[HSE06 + spin-orbit coupling] gallium arsenide/Al0.5625Ga0.4375As0.5625P0.4375 on GaAs(001): electron barrier from the first layer into the second = 0.109 eV, hole barrier from the first layer into the second = 0.455 eV, calculated first layer's gap = 1.304 eV, calculated second layer's gap = 1.868 eV